Calculations on FeRuAg$_{2}$O$_{8}$ in No. 82 with AM05 (remark: another spin order may be lower) yield a total magnetic moment per formula unit of 1.29 μB.
With r2SCAN, we obtain for Ni$_{6}$B$_{5}$ in No. 15 a total magnetic moment per formula unit of 0.00 μB.
Calculations on MnN32NbSr24W6 in Cm, monoclinic with r2SCANh yield a total magnetic moment per formula unit of 0.00 μB.
Calculations on LaCoPtSi$_{2}$ in No. 129 with vdW-DF2 (remark: another spin order may be lower) yield a total magnetic moment per formula unit of 0.52 μB.
With r2SCAN+rVV10, we obtain for GeTeSe in No. 14 a total magnetic moment per formula unit of 0.00 μB.
Calculations on LaGa$_{2}$Al$_{2}$ in No. 139 with r2SCAN yield a total magnetic moment per formula unit of 0.00 μB.
Calculations on CsGaTe$_{3}$ in No. 14 with r2SCAN+rVV10 yield a total magnetic moment per formula unit of 0.00 μB.
With optB86b-vdW, we obtain for Sn$_{3}$As$_{2}$ in No. 166 a total magnetic moment per formula unit of 0.00 μB.
Calculations on Be3BPON4 in P21 with r2SCAN+rVV10 yield a total magnetic moment per formula unit of 0.00 μB.
Calculations on Ta6Zn17 in P-3m1 with r2SCAN yield a total magnetic moment per formula unit of 0.00 μB.
Calculations on Cu$_{4}$MgRh$_{3}$O$_{8}$ in No. 166 with r2SCAN (remark: the magnetic order is undecided) yield a total magnetic moment per formula unit of 0.99 μB.
Calculations on AlTa4Te6Se2 in Imm2 with r2SCAN+rVV10 yield a total magnetic moment per formula unit of 1.00 μB.
With AM05, we obtain for CuZnO$_{2}$ in No. 26 (remark: another spin order may be lower) a total magnetic moment per formula unit of 0.92 μB.